1. CsGa2H3P2O10 (P21/c): r²SCAN cell volume per atom 12.1 Å³/atom
2. Ba₂WO₃F₄ (Cc), native oxygen interstitial (Oᵢ): HSE (2+/+) charge transition level above the VBM 1.07 eV, (2+/+) charge transition level below the CBM 4.23 eV, (+/0) charge transition level above the VBM 1.53 eV, (+/0) charge transition level below the CBM 3.77 eV, (0/2-) charge transition level above the VBM 3.73 eV, (0/2-) charge transition level below the CBM 1.56 eV
3. LiNbRhIn (F4̄3m): r2SCAN+SOC (remark: doubtful) hole effective mass (harmonic mean over directions) 0.327 m_0
4. TbZn (1 1 0) surface (Pm3̄m): GGA-PBEsol WF 3.50 eV
5. NaCl(110)/SrCN₂(011̄2) stack: r2SCAN+rVV10 with HSE06 band edges VBO (NaCl relative to SrCN₂) -2.40 eV, CBO (NaCl relative to SrCN₂) -0.125 eV
6. Hg₂ReO₅ (P1̄): r2SCAN+rVV10 shifted to the HSE06 gap refractive index at 589 nm at 50° to the c axis 2.15, principal refractive index at 589 nm (33° from a) 2.18, n (λ = 589 nm, E along another direction 50° from c) 2.41
7. AuInS₂ (R3̄m), at 600 K: r²SCAN heat-carrier mean free path (median) 37 nm, median heat-carrier speed 2.1 km/s, median heat-carrier lifetime 19 ps
8. LaMgAg (101̄0) surface (P6̄2m), outermost layer La, subsurface Ag: r²SCAN WF 2.85 eV
9. Eu₆SeO₁₂ (R3̄): r²SCAN Eu magnetic moment 5.94 Bohr magnetons
10. YCoIn₅ (P4/mmm), +0.8% uniaxial strain along [001]: LDA electronic density of states near the Fermi level (within about 0.2 eV) 0.332 states/eV per atom, energy relative to the unstrained structure 0.467 meV atom⁻¹, uniaxial stress σ (positive in tension) 0.925 GPa
11. SiTe (R3m): optB86b-vdW ΔE_f 0.17 eV/atom
12. Pm-3m LaCd(100) on P4/mmm K2PtCl4(111): r2SCAN+rVV10 d_min (film–substrate) 2.55 Å